CaPbO3 (space group Pnma)
functional: r²SCAN
elastic constant (C11): 246 GPa
elastic constant (C12): 86.2 GPa
elastic constant (C13): 100 GPa
elastic constant (C22): 195 GPa
elastic constant (C23): 81.8 GPa
elastic constant (C33): 199 GPa

WAg8 (space group I4/mmm)
functional: HSE
density of states within about 0.2 eV of the Fermi level: 0.363 states/eV per atom